## SeF in P1
r²SCAN+rVV10 shifted to the HSE06 gap results
long-wavelength refractive index: 2.21
ε∞: 4.87
refractive index at a wavelength of 589 nm: 2.63
birefringence in the long-wavelength limit: 0.510
optical birefringence at 589 nm: 1.209
direct optical absorption onset E_onset at 1 μm⁻¹: 2.14 eV

## tetragonal Fr2RbNbTe4 in I-42m
r²SCAN+rVV10 shifted to the HSE06 gap results
long-wavelength refractive index: 2.34
ε∞: 5.48
refractive index at a wavelength of 589 nm: 2.87
birefringence in the long-wavelength limit: 0.022
optical birefringence at 589 nm: 0.011
direct optical absorption onset E_onset at 1 μm⁻¹: 1.90 eV

## tetragonal Ag2MgGeTe4 in I-42m
r²SCAN+rVV10 shifted to the HSE06 gap results
long-wavelength refractive index: 3.05
ε∞: 9.32
refractive index at a wavelength of 589 nm: 2.85
birefringence in the long-wavelength limit: 0.167
optical birefringence at 589 nm: 0.454
direct optical absorption onset E_onset at 1 μm⁻¹: 0.84 eV

## trigonal K3Be2PaO6 in P-3m1
r²SCAN shifted to the HSE06 gap results
long-wavelength refractive index: 1.70
ε∞: 2.90
refractive index at a wavelength of 589 nm: 1.73
birefringence in the long-wavelength limit: 0.010
optical birefringence at 589 nm: 0.010
νd: 38

## monoclinic Na3Ba2NpO6 in C2/m
r²SCAN shifted to the HSE06 gap results
long-wavelength refractive index: 1.82
ε∞: 3.30
refractive index at a wavelength of 589 nm: 1.85
birefringence in the long-wavelength limit: 0.084
optical birefringence at 589 nm: 0.094
νd: 28

## triclinic C14H12Cl6Si2 in P-1
r²SCAN+rVV10 shifted to the HSE06 gap results
long-wavelength refractive index: 1.77
ε∞: 3.12
refractive index at a wavelength of 589 nm: 1.80
birefringence in the long-wavelength limit: 0.242
optical birefringence at 589 nm: 0.271
νd: 30

## cubic Na3BiO3 in I-43m
r²SCAN shifted to the HSE06 gap results
long-wavelength refractive index: 1.89
ε∞: 3.56
refractive index at a wavelength of 589 nm: 1.96
νd: 16
direct optical absorption onset E_onset at 1 μm⁻¹: 4.18 eV
calculated energy difference ΔE (absorption onset minus band gap): 0.05 eV

## tetragonal TlPdPS4 in I4/mcm
r²SCAN+rVV10 shifted to the HSE06 gap results
long-wavelength refractive index: 2.39
ε∞: 5.72
refractive index at a wavelength of 589 nm: 2.60
birefringence in the long-wavelength limit: 0.366
optical birefringence at 589 nm: 0.518
direct optical absorption onset E_onset at 1 μm⁻¹: 2.41 eV

## Cu2(HF)2(HF2)F2 in C2/c
r²SCAN shifted to the HSE06 gap results
long-wavelength refractive index: 2.38
ε∞: 5.67
refractive index at a wavelength of 589 nm: 1.24
birefringence in the long-wavelength limit: 1.348
optical birefringence at 589 nm: 0.496
direct optical absorption onset E_onset at 1 μm⁻¹: 0.65 eV

## BaAg2TiSe3S in P1
r²SCAN+rVV10 shifted to the HSE06 gap results
long-wavelength refractive index: 2.73
ε∞: 7.46
refractive index at a wavelength of 589 nm: 3.11
birefringence in the long-wavelength limit: 0.097
optical birefringence at 589 nm: 0.407
direct optical absorption onset E_onset at 1 μm⁻¹: 1.36 eV

## orthorhombic CsSm2CuSe4 in Cmcm
r²SCAN+rVV10 shifted to the HSE06 gap results
long-wavelength refractive index: 2.53
ε∞: 6.41
refractive index at a wavelength of 589 nm: 2.75
birefringence in the long-wavelength limit: 0.128
optical birefringence at 589 nm: 0.215
direct optical absorption onset E_onset at 1 μm⁻¹: 2.08 eV

## orthorhombic In2GaI3 in Immm
r²SCAN+rVV10 shifted to the HSE06 gap results
long-wavelength refractive index: 2.77
ε∞: 7.68
refractive index at a wavelength of 589 nm: 3.25
birefringence in the long-wavelength limit: 0.032
optical birefringence at 589 nm: 0.056
direct optical absorption onset E_onset at 1 μm⁻¹: 1.67 eV

## orthorhombic TbTmMgS4 in Imma
r²SCAN shifted to the HSE06 gap results
long-wavelength refractive index: 2.25
ε∞: 5.06
refractive index at a wavelength of 589 nm: 2.36
birefringence in the long-wavelength limit: 0.002
optical birefringence at 589 nm: 0.004
direct optical absorption onset E_onset at 1 μm⁻¹: 3.48 eV

## BaInAsO in Pmc21
r²SCAN+rVV10 shifted to the HSE06 gap results
long-wavelength refractive index: 2.49
ε∞: 6.20
refractive index at a wavelength of 589 nm: 2.86
birefringence in the long-wavelength limit: 0.429
optical birefringence at 589 nm: 0.868
direct optical absorption onset E_onset at 1 μm⁻¹: 2.00 eV

## monoclinic Cs2CeTb2Se6 in C2/m
r²SCAN+rVV10 shifted to the HSE06 gap results
long-wavelength refractive index: 2.29
ε∞: 5.24
refractive index at a wavelength of 589 nm: 2.57
birefringence in the long-wavelength limit: 0.210
optical birefringence at 589 nm: 0.425
direct optical absorption onset E_onset at 1 μm⁻¹: 2.34 eV

## RbTl(BF4)2 in R-3m
r²SCAN shifted to the HSE06 gap results
long-wavelength refractive index: 1.46
ε∞: 2.13
refractive index at a wavelength of 589 nm: 1.47
birefringence in the long-wavelength limit: 0.001
optical birefringence at 589 nm: 0.002
νd: 64